First-principles data

r2SCAN+rVV10 predicts that C13H12Br2N4OZn (No. 2) has a heat of formation of -0.16 eV atom⁻¹.

When MnSn(BO3)2 (R-3) is measured, the density is 4.73 g/cm³ (tusionite, dolomite type, measured specific gravity). r2SCAN+U predicts that tusionite (MnSn(BO3)2) has an E_above_hull of 0.0 meV per atom, a density of 4.77 g/cm^3 and a spin-orbit-corrected formation energy per atom of -2.381 eV atom⁻¹.

In the lab, WO3 (P21/c) shows a band gap of 2.7 eV (indirect). r2SCAN+SOC gives tungstia (No. 19) a r2SCAN gap with SOC of 2.15 eV.

r2SCAN+U gives BaVOF4 (No. 43) a √⟨u²⟩ per Cartesian component for Ba at 298 K of 0.107 Å, a √⟨u²⟩ per Cartesian component for V at 298 K of 0.089 Å, a √⟨u²⟩ per Cartesian component for O at 298 K of 0.135 Å and a √⟨u²⟩ per Cartesian component for F at 298 K of 0.127 Å.

r2SCAN gives Mg6RhAg2 intermetallic (No. 164) a per-atom electron population of the occupied Rh(4d) states of 9.0, a centre of gravity of the occupied Rh 4d states with respect to the Fermi energy of -1.87 eV, a per-atom electron population of the occupied Ag(4d) states of 9.9 and a centre of gravity of the occupied Ag 4d states with respect to the Fermi energy of -5.43 eV.

r2SCAN predicts that Fe3AuAl4 (P4/mmm) has a total spin magnetization with SOC of 1.88 μB per formula unit.

r2SCAN+SOC predicts that p-type conduction in LuCuS2 (lutetium copper sulfide) (No. 156) has a S (600 K, doping 1e+18 cm⁻³) of 646 uV/K, a S (600 K, doping 1e+19 cm⁻³) of 449 uV/K, a S (600 K, doping 1e+20 cm⁻³) of 262 uV/K and a S (600 K, doping 1e+21 cm⁻³) of 119 uV/K.

HSE06 gives Y3WO6(BO3) (No. 173) an optical dielectric constant of 3.89, an index of refraction of 1.97, an optical birefringence of 0.023, an optical reflectivity at photon energies below Eg of 0.107 and an αel of 19.4 Å³ per formula unit.

r2SCAN+rVV10 gives As2S3 (R-3m) an energy spacing of the two uppermost valence bands of 0.39 eV.

HSE06 gives AgZn2AlSe4 (I-42m) a highest zone-centre vibrational wavenumber from HSE06, excluding the LO shift of 363 cm⁻¹, a HSE06-calculated scattering efficiency S of the strongest Raman band in the 150–450 cm⁻¹ region of 238.4 10⁻⁹ per cm and steradian, a HSE06 differential Raman cross section per unit volume summed over all non-LO lines between 150 and 450 cm⁻¹ of 368.1 10⁻⁹ per cm and steradian, an area of the most intense Raman band in the 150–450 cm⁻¹ range as a percentage of the full-spectrum area (HSE06) of 44 % and a position of the strongest Raman peak between 150 and 450 cm⁻¹ (HSE06) of 166 cm⁻¹.

r2SCAN+rVV10 predicts that BaHf4Te8 (barium hafnium telluride) (No. 166) (remark: metallic, and in good metals electrons carry most of the heat) has a Pugh's ratio B/G of 1.55, a longitudinal sound velocity vL of 2.82 km/s, a transverse acoustic velocity of 1.66 km/s, a Debye sound velocity vD of 1.84 km/s, a Debye temp. of 167 K and a lower limit of lattice thermal conductivity of 0.32 W m-1 K-1.

HSE06+SOC predicts that the AlP–SiGe (Ge content 96.875%) heterointerface on a (110) ZnS0.5Se0.5 substrate (remark: this method failed a lab check: barrier for electrons) has a conduction band step from the first layer to the second layer of 0.252 eV.